Computed values

tetragonal CoNb$_2$Ti$_2$ in #139 / r²SCAN+SOC / orbital moment μ$_L$ of Co for spins parallel to the c axis 0.048 Bohr magnetons / orbital moment per Co atom (M ∥ a) 0.050 Bohr magnetons
orthorhombic Mn$_2$C in #58 / r2SCAN meta-GGA / DOS near E$_F$ (about ±0.2 eV) 0.444 states/eV per atom / DOS spin polarization near E$_F$ -15.13 % / max. atomic spin moment m$_s$ 2.851 Bohr magnetons
orthorhombic Ag$_5$Mg$_5$Ba$_2$ in #47 / r2SCAN meta-GGA (remark: metallic, and in good metals electrons carry most of the heat) / B/G 2.30 / speed of longitudinal sound waves 3.59 km/s / shear sound velocity 1.88 km/s / average elastic wave velocity v$_m$ 2.11 km/s / Debye temp. 215 K / minimal lattice thermal conductivity (k$_{min}$) 0.48 W/m·K
ZnPtF6 in P-31c, at 600 K / r2SCAN meta-GGA / phonon thermal conductivity along the a axis 2.3 W/m·K / phonon thermal conductivity along b 2.3 W/m·K / lattice thermal conductivity along [001] 3.4 W/m·K
orthorhombic SrO$_3$ in #41, electrons as charge carriers / r²SCAN+SOC / Seebeck coefficient at 300 K and a carrier concentration of 1e+18 cm⁻³ -526 μV/K / Seebeck coefficient at 300 K and a carrier concentration of 1e+19 cm⁻³ -330 μV/K / Seebeck coefficient at 300 K and a carrier concentration of 1e+20 cm⁻³ -150 μV/K / Seebeck coefficient at 300 K and a carrier concentration of 1e+21 cm⁻³ -43 μV/K
cubic Zn$_2$Cd$_2$SF$_6$ in #227 / r2SCAN meta-GGA / effective mass of electrons 0.38 mₑ
RuTa2O7F in Cmmm / r2SCAN meta-GGA / nearest-neighbour bond length d(Ru–O) 1.90 angstrom / nearest-neighbour bond length d(Ta–O) 1.91 angstrom / nearest-neighbour bond length d(Ta–F) 2.07 angstrom
cubic Zn$_6$V in #225 / r2SCAN meta-GGA / number of 3d electrons per vanadium atom in filled states 4.4 / occupied V 3d band centre relative to E$_F$ -1.24 eV / number of 3d electrons per zinc atom in filled states 10 / occupied Zn 3d band centre relative to E$_F$ -7.42 eV
FeCo3 in P-6m2, (0001) surface / r2SCAN meta-GGA / surface energy per unit area 2.18 J m⁻²
pyrochlore FeF$_3$, at a temperature of 300 K / r²SCAN+U / phonon frequency at 50% of cumulative κ$_{lat}$ (grain size 100 nm) 63 cm⁻¹ / phonon frequency at 90% of cumulative κ$_{lat}$ (grain size 100 nm) 276 cm⁻¹
rhombohedral Al$_2$BaH$_8$ in #166 / r2SCAN meta-GGA / number of 5p electrons per barium atom in filled states 6.0 / mean energy of the filled barium 5p states measured from the valence band edge -11.38 eV / number of 3p electrons per aluminum atom in filled states 1.9 / mean energy of the filled aluminum 3p states measured from the valence band edge -1.45 eV / number of 1s electrons per hydrogen atom in filled states 1.3 / mean energy of the filled hydrogen 1s states measured from the valence band edge -1.82 eV
tetragonal BiSn$_3$ in #122 / SevenNet-0 (machine-learned potential) / lowest optical phonon frequency at Γ (imaginary shown as negative) 18.62 cm⁻¹
orthorhombic ordered MgTe$_{0.2}$Se$_{0.8}$ in #71 / HSE06 hybrid DFT / a-axis lattice constant 3.922 angstrom / unit-cell parameter b 5.566 angstrom / unit-cell parameter c 19.65 angstrom / density 4.374 g cm⁻³ / mean NN distance 2.719 angstrom / minimum first-shell coordination distance d$_{min}$ of Se 2.693 angstrom
monoclinic InLaRb$_2$O$_4$ in #10 / r2SCAN meta-GGA / volume 17.7 Å^3/atom
hexagonal FeTiAs in #189 / HSE06 hybrid DFT / DOS near E$_F$ (about ±0.4 eV) 0.363 states/eV per atom
ZnAlON in Pna21 / r²SCANh / formation energy -1.70 eV atom⁻¹
tetragonal BeCN$_2$ in #119, Be vacancy (V$_\text{Be}$), chemical potentials set by the host's decomposition products / r²SCAN with HSE06 band edges (remark: further charges may be stable) / formation energy ΔE$_f$ with the Fermi level at the center of the bandgap 1.99 eV
orthorhombic PdRb$_2$Br$_3$F in #38 / HSE06 hybrid DFT / computed minimum direct band gap 2.55 eV / computed SOC-corrected band gap 2.49 eV
orthorhombic Mn$_2$HPO$_3$F$_2$ in #62 / r²SCAN+U / single-axis rms displacement u$_{rms}$ (Mn, 0 K) 0.045 angstrom / single-axis rms displacement u$_{rms}$ (H, 0 K) 0.130 angstrom / single-axis rms displacement u$_{rms}$ (P, 0 K) 0.045 angstrom / single-axis rms displacement u$_{rms}$ (O, 0 K) 0.061 angstrom / single-axis rms displacement u$_{rms}$ (F, 0 K) 0.065 angstrom
HgGaAlSiAs4 in Pc, (100) surface / r2SCAN meta-GGA / surface energy per unit area 0.57 J m⁻²
KC3O4N5 in P21/c / r2SCAN meta-GGA / number of 3p electrons per potassium atom in filled states 6.0 / mean energy of the filled potassium 3p states measured from the valence band edge -11.59 eV / number of 2p electrons per carbon atom in filled states 2.2 / mean energy of the filled carbon 2p states measured from the valence band edge -4.95 eV / number of 2p electrons per oxygen atom in filled states 4.4 / mean energy of the filled oxygen 2p states measured from the valence band edge -3.75 eV
rhombohedral HgNa$_4$P$_2$ in #166, C-for-P substitution (C$_\text{P}$) / r²SCAN+rVV10 with HSE06 band edges / unpaired electron number in the q = +1 state 0.00 / unpaired electron number in the q = 0 state 1 / unpaired electron number in the q = -1 state 0.00
tetragonal Cs$_2$GeI$_2$Cl$_4$ in #139 / r²SCAN+rVV10 / principal EFG component V$_{zz}$ at the Cs site 3.13 ×10²¹ V/m² / Cs-site field-gradient asymmetry parameter 0.00 / unsigned quadrupole coupling constant (QCC) of Cs 0.259 MHz / highest ν$_{NQR}$(Cs) 0.056 MHz / principal EFG component V$_{zz}$ at the Ge site -1.75 ×10²¹ V/m² / Ge-site field-gradient asymmetry parameter 0.00
tetragonal Sr$_2$GeO$_4$ in #139 / r2SCAN meta-GGA / volume 13.0 Å^3/atom
Hg0.5Zn0.5S/Ge on Ge(110) / HSE06+SOC (remark: this method failed a lab check: barrier for electrons) / CBM of Ge relative to Hg$_{0.5}$Zn$_{0.5}$S 0.630 eV
BaCa2Y6O12 in P-6 / r2SCAN meta-GGA / ΔE$_{hull}$ 39 meV/atom / cohesive energy 6.71 eV atom⁻¹ / density 5.14 g cm⁻³
tetragonal ordered Al$_{0.5}$Ga$_{0.5}$NbSb in #115 / HSE06 hybrid DFT / K$_0$ 130 GPa
orthorhombic FeTiSi in #62 / r2SCAN meta-GGA / principal EFG component V$_{zz}$ at the Si site -0.28 ×10²¹ V/m² / Si-site field-gradient asymmetry parameter 0.67
monoclinic Zn$_3$SeS$_2$ in #9 / r2SCAN meta-GGA / highest linear electro-optical (Pockels) coefficient 2.31 pm/V / maximum n³r 31.9 pm/V / max. EO figure of merit n³r/ε$_r$ (ε$_r$ parallel to the field) 3.59 pm/V
tetragonal Co$_5$Ir$_3$ in #139, neutral Ir antisite on the Co site (Ir$_\text{Co}$) (next to 6 Co and 6 Ir), iridium-rich, 32 atoms/cell / r2SCAN meta-GGA / formation energy 0.23 eV
AgCuPdF6 in P42nm / r2SCAN meta-GGA / single-axis rms displacement u$_{rms}$ (Ag, 0 K) 0.043 angstrom / single-axis rms displacement u$_{rms}$ (Cu, 0 K) 0.040 angstrom / single-axis rms displacement u$_{rms}$ (Pd, 0 K) 0.037 angstrom / single-axis rms displacement u$_{rms}$ (F, 0 K) 0.069 angstrom
monoclinic Cr$_2$P$_2$O$_7$ in #15 / PBEsol+U (remark: without LO-TO splitting) / top zone-centre optical mode 1194 cm⁻¹